1. Au1 Ba1 Ge1 Pt2 [P4mm]: r²SCAN total magnetic moment 0.00 μB/formula unit
2. Br2 C1 Sc2 [P-3m1]: r2SCAN+D4 total magnetic moment per formula unit 0.00 μB
3. Ca4 In1 Ir1 [F-43m]: r²SCAN net moment per formula unit 0.00 μB
4. Gd1 Ru2 Si2 [I4/mmm]: r²SCAN (remark: the magnetic order is undecided) net magnetisation 7.21 μB per formula unit
5. antiperovskite Co3SnC: GGA-PBE magnetic moment 1.77 μB/formula unit
6. Br6 Po1 Tl2 [Fm-3m]: r2SCAN+rVV10 total magnetic moment per formula unit 0.00 μB
7. ThOSe (thorium oxide selenide) [P4/nmm]: r²SCAN net magnetisation 0.00 μB per formula unit
8. CaCuGe2O6 [P21/c]: r2SCAN+U net magnetic moment 0.00 μB per formula unit
9. Eu1 Fe2 P2 [I4/mmm]: r²SCAN total magnetic moment 0.00 μB/formula unit
10. 1T-chromium ditelluride: rev-vdW-DF2 total spin moment 2.40 μB/formula unit
11. Ni1 S1 Sn1 [P2_13]: GGA-PBE net magnetisation 0.00 μB per formula unit
12. Al2 Ga2 O7 Pb1 [C2/c]: r²SCAN magnetic moment per formula unit 0.00 μB